crystal	symmetry	theory	result
Fe₁₅Mn₂Sm₂	R3̄m	DFT-r2SCAN	cell volume V (hexagonal axes) 809.4 Å³; number of formula units Z 3
Hg₃Bi₂S₂Cl₈	C2/m	DFT-r2SCAN	cell volume V (Z = 2) 820.8 Å³
Fe₉ZrHf₂	R3̄m	DFT-r2SCAN	cell volume V (hexagonal axes) 505.4 Å³; number of atoms in the cell 36
RhTi	Pmma	PET-OMAD-S (machine-learned potential)	cell volume V (Z = 6) 172.9 Å³
Pb₅SnSeTeS₄	Pm	DFT-HSE06	cell volume V 344.3 Å³; number of atoms in the cell 12
Co₅Pd	P6̄m2	AM05	cell volume V 66.93 Å³; number of atoms in the cell 6
Ga₂ScF₉	P3̄m1	PET-MAD-S 1.6 (machine-learned potential)	cell volume V 171.4 Å³; number of atoms in the cell 12
Mo₇WN₁₂	Cm	DFT-r2SCAN	cell volume V (40 atoms) 399.2 Å³